With r2SCAN, we obtain for hexagonal YAgGa (space group P-62m, hexagonal) a cell volume V of 187.7 Å³ and a number of atoms in the cell of 9.
With PBE+D3, we obtain for hexagonal Zn5C2Te (space group P-62m, hexagonal) a cell volume V of 131.7 Å³, a number of atoms in the cell of 8 and a volume per atom of 16.46 Å³.
With PBEsol, we obtain for PbSnSSe (space group P21/m) a cell volume V of 207.5 Å³ and a number of formula units Z of 2.
Calculations on tetragonal ScHf5Si4 (space group P4/m, tetragonal) with r2SCAN yield a cell volume V of 180.6 Å³ and a number of atoms in the cell of 10.
Calculations on orthorhombic ZrTi2Co2 (space group Cmc21, orthorhombic) with r2SCAN yield a cell volume V (20 atoms) of 312.0 Å³.
Calculations on tetragonal MnFe2PdNi8 (space group P4mm, tetragonal) with PBE yield a cell volume V (12 atoms) of 139.8 Å³ and a volume per atom of 11.65 Å³.
Calculations on YRh3B2 (space group P6/mmm) with r2SCAN yield a cell volume V (6 atoms) of 78.54 Å³.
Calculations on α-lead(II) oxide with vdW-DF-cx yield a cell volume V (4 atoms) of 81.42 Å³.
With r2SCAN, we obtain for rhombohedral CrTi3S6 (space group R-3, rhombohedral) a cell volume V (hexagonal axes) of 531.3 Å³ and a number of formula units Z of 3.
With r2SCAN, we obtain for tetragonal Ni4CuZn3 (space group P4/mmm, tetragonal) a cell volume V of 91.04 Å³ and a number of formula units Z of 1.
With r2SCAN+rVV10, we obtain for SrLu2O2F4 (space group P21/c) a cell volume V (Z = 2) of 248.8 Å³.
With r2SCAN, we obtain for tetragonal MgCu2CdSb2 (space group P-4m2, tetragonal) a cell volume V of 122.3 Å³ and a number of formula units Z of 1.
With PBEsol, we obtain for cubic NaSrHg2 (space group Fm-3m, cubic) a cell volume V (Z = 4) of 439.4 Å³ and a volume per atom of 27.46 Å³.
With r2SCAN, we obtain for orthorhombic HgZnSn2Sb4 (space group Fmm2, orthorhombic) a cell volume V of 1062 Å³, a number of atoms in the cell of 32 and a volume per atom of 33.18 Å³.
Calculations on LaCoC2 (space group Amm2) with PBE yield a cell volume V of 109.8 Å³ and a number of formula units Z of 2.
With PET-OMAD-S (machine-learned potential), we obtain for CaZn2Sn2 (space group I4/mmm) a cell volume V of 227.5 Å³ and a number of atoms in the cell of 10.
Calculations on CuSbF6 (space group P-3m1) with SevenNet-0 (machine-learned potential) yield a cell volume V of 433.2 Å³ and a number of atoms in the cell of 24.
With PBE, we obtain for tetragonal BaLa2Cu2O6 (space group I4/mmm, tetragonal) a cell volume V of 317.6 Å³ and a number of atoms in the cell of 22.
Calculations on orthorhombic MnCoNi4 (space group Pmm2, orthorhombic) with r2SCAN yield a cell volume V of 66.62 Å³ and a number of atoms in the cell of 6.
Calculations on orthorhombic MgIrRuMnC (space group Pmmm, orthorhombic) with OFR2 (remark: not the ground state) yield a cell volume V of 64.63 Å³ and a number of formula units Z of 1.
With r2SCAN+rVV10, we obtain for orthorhombic InAlN2 (space group Pna21, orthorhombic) a cell volume V of 202.4 Å³ and a number of formula units Z of 4.
With SevenNet-0 (machine-learned potential), we obtain for KMnH3 (space group Pm-3m) a cell volume V of 56.81 Å³ and a number of atoms in the cell of 5.
With HSE06+D3(BJ), we obtain for cubic NS2 (space group Im-3, cubic) a cell volume V of 732.5 Å³ and a number of atoms in the cell of 36.
With r2SCAN+D4, we obtain for CdI2-type hafnium ditelluride a cell volume V of 94.44 Å³ and a number of atoms in the cell of 3.
With PET-OMat-S (machine-learned potential), we obtain for orthorhombic NaLiTe (space group Pnma, orthorhombic) a cell volume V of 297.2 Å³ and a number of atoms in the cell of 12.
With r2SCAN+rVV10, we obtain for ZnNiO3 (space group R-3) a cell volume V (hexagonal axes) of 279.0 Å³ and a number of atoms in the cell of 30.
Calculations on triclinic Na3TaBr2F6 (space group P-1, triclinic) with r2SCAN+rVV10 yield a cell volume V of 470.4 Å³, a number of formula units Z of 2 and a volume per atom of 19.60 Å³.
Calculations on hexagonal Ba3SbN (space group P63/mmc, hexagonal) with r2SCAN yield a cell volume V (Z = 6) of 1008 Å³ and a volume per atom of 33.60 Å³.
With PBEsol, we obtain for rhombohedral La2AlTe (space group R-3m, rhombohedral) a cell volume V (hexagonal axes, 12 atoms) of 383.5 Å³.
Calculations on orthorhombic HfNiSi2 (space group Pmm2, orthorhombic) with PET-OMat-S (machine-learned potential) yield a cell volume V of 239.1 Å³ and a number of formula units Z of 4.
With PBEsol, we obtain for rhombohedral Pb4MgSe4Te (space group R3m, rhombohedral) a cell volume V (hexagonal axes, 30 atoms) of 834.5 Å³.
With r2SCAN, we obtain for monoclinic Ca2SnSiTe6 (space group C2/m, monoclinic) a cell volume V of 5390 Å³ and a number of atoms in the cell of 160.